r2SCAN+rVV10 gives Ag₂Cu₄Ta₂TeSe₇ (space group Pm) a density of 6.42 g/cm³, an energy above competing phases of 28 meV/atom and a cohesive energy of 4.30 eV/atom. r2SCAN+D4 predicts that dehydroxylated pyrophyllite (Al2Si4O11) (space group P-1) has a density of 2.61 g/cm³ and an energy above competing phases of 52 meV/atom. rev-vdW-DF2 gives MoOI₄ (space group I4/m) a density of 5.700 g/cm³, a mean distance to the nearest neighbour of 2.445 Å, a lattice constant a of 9.774 Å, a lattice constant c of 3.779 Å and a mean distance from I to its nearest neighbour of 2.723 Å. r2SCAN predicts that Sr4LaO(BO3)3 (space group Cm) has a density of 4.31 g/cm³, an energy above competing phases of 9 meV/atom and a cohesive energy of 6.39 eV/atom. r2SCAN gives W₂O₃(PO₄)₂ (space group Pnma) a density of 5.06 g/cm³, an energy above competing phases of -36 meV/atom and a cohesive energy of 5.91 eV/atom. r2SCAN predicts that ThRhGa (space group P6̄2m) has a density of 11.02 g/cm³, an energy above competing phases of -56 meV/atom, a cohesive energy of 5.69 eV/atom and a states at Fermi level of 0.59 per eV per atom. Experimentally, BiIrS (P213) has a density of 12.41 g/cm³ (pyrite type, 298 K, ordered, X-ray density). r2SCAN predicts that ullmannite-type BiIrS has a density of 12.16 g/cm³, an energy above competing phases of -31 meV/atom and a cohesive energy of 4.46 eV/atom. As measured, TaN (hexagonal, P-62m) has a cohesive energy of 7.8 eV per atom (atomization enthalpy at 298 K, thermochemical cycle). As measured, TaN (ε, hexagonal, P-62m) has a density of 14.3 g/cm³. r2SCAN predicts that WC-type TaN has a density of 15.03 g/cm³, an energy above competing phases of 22 meV/atom, a cohesive energy of 7.71 eV/atom and a states at Fermi level of 0.03 per eV per atom. a learned potential predicts that glassy Sr₀.₆Si₀.₃₅Al₀.₀₅O₁.₀₆₉N₀.₂₀₄ has a density of 3.895 g/cm³, a number density of 63.700 atoms/nm³ and a mean coordination of the cations of 5.599. Experiment gives Na3PS4 (cubic, I-43m) a density of 2.2 g/cm³ (approximate value). r2SCAN predicts that α-Na₃PS₄ has a density of 2.22 g/cm³, an energy above competing phases of -46 meV/atom and a cohesive energy of 3.36 eV/atom. In the lab, CuS2 (Pa-3) shows a density of 4.24 g/cm³ (pyrite type). r2SCAN+rVV10 gives pyrite CuS₂ a density of 4.44 g/cm³, an energy above competing phases of -20 meV/atom, a cohesive energy of 3.64 eV/atom and a states at Fermi level of 0.48 per eV per atom. r2SCAN+rVV10 gives amorphous Si52Al20Na16B12 oxide (remark: a learned potential made the glass) a density of 2.26 g/cm³.